Calculated properties

rhombohedral RbBiTi2O6 (No. 146) by PBEsol -> magnetization M 0.00 Bohr magnetons per atom
monoclinic FeRhSb4 (No. 10) by r2SCAN -> formation energy per atom -0.20 eV/atom
cubic AcRuH3 (No. 221) by r2SCAN -> calculated VBM–CBM gap 0.00 eV
LaSnI5 (Cmcm) by r²SCAN+rVV10 (remark: or more) -> largest principal value of the conduction-band effective mass tensor 50 m0
Sr3LaCo2Fe2O12 (R3) by r²SCAN+U -> magnetization M 0.55 Bohr magnetons per atom
hexagonal AgAl3 (11-20) (No. 187), 4.3 Å film by PBEsol -> calculated VBM–CBM gap 0.00 eV
rhombohedral Ba2N (No. 166) by SevenNet-l3i5 (machine-learned potential) -> lowest Γ-point phonon frequency excluding acoustic modes (imaginary reported as negative) 54.43 cm⁻¹
tetragonal Cs2Rb2V3F10 (No. 139) by r²SCAN+U -> volumetric mass density 4.64 g/cm^3, E_hull (compound itself excluded from the hull) 17 meV/atom
H3C–Si–O–Si–F surface dimer by PBE -> combined strain and steric hindrance energy 0.08 eV per dimer, E_ion 4.88 eV
CrB3 (R-3m) by PBE -> cell volume per atom 7.5 Å³ per atom
hcp Zr by LDA -> length of lattice vector a 3.139 Å, lattice parameter c 5.075 Å, volumetric mass density 6.994 g/cm^3, average nearest-neighbor distance ⟨d_NN⟩ 3.118 Å [lab value: a = 3.232, c = 5.147 Å, density 6520 kg/m³ (standard conditions)]
BaGe5 (Imma) by r2SCAN -> photon-energy span of the hyperbolic band 0.79 eV, C*_ab 4, perceptual lightness L* 80, redness (a*) 1, b* value -3, lowest plasma energy E_p over electric-field directions 1.83 eV
cubic Ca3PbF8 (No. 221) by HSE06 -> magnetization M 0.00 Bohr magnetons per atom
trigonal Ni2Ga3 (No. 164) by PBEsol -> phonon contribution to the basal-plane electrical resistivity at room temperature 6.363 uOhm cm, c-axis ρ_e-ph at room temperature 9.230 uOhm cm, e-ph coupling constant 0.177, conduction-electron mean free path at room temperature 19.47 nm
rhombohedral TiHfCN (No. 160), -1.5% uniaxial strain along [0001] by PBEsol -> calculated VBM–CBM gap 0.00 eV
TaCo2Al (P4/mmm) by LDA -> cell volume per atom 12.1 Å³ per atom
rhombohedral LiAsF6 (No. 148) by PBEsol (remark: doubtful) -> Poisson's ratio (Hill) 0.137
cubic HfOs3 (No. 221) by PBE -> incompressibility 286 GPa
tetragonal Lu2AuN2 (No. 139) by anisotropic Eliashberg theory in PBEsol -> T_c (aniso. Eliashberg) 0.0 K
tetragonal Nb2Se8I (No. 97) by r2SCAN (remark: doubtful: it includes the strain energy of another functional's geometry) -> formation energy per atom -0.65 eV/atom
tetragonal Ti2ReCu2H2 (No. 107) by r2SCAN -> cell volume per atom 10.8 Å³ per atom
tetragonal SrZnAsF (No. 129) by r²SCAN+rVV10 -> volumetric mass density 5.44 g/cm^3, E_hull (compound itself excluded from the hull) -25 meV/atom, cohesive energy per atom 4.03 eV/atom
rhombohedral Li2BaZn2 (No. 166) by r2SCAN -> highest Γ-point phonon frequency without LO–TO splitting 376 cm⁻¹, minimum optical vibrational frequency 20 cm⁻¹, frequency of Ba vibrating in phase with its periodic images 50 cm⁻¹
zinc-blende ZnTe by r²SCAN+rVV10 -> calculated minimum direct band gap 1.888 eV [lab value: band gap 2.28 eV (298 K)]